Ni₅SnAs₂ in #139
functional: DFT (r2SCAN)
volume: 15.5 Å³ per atom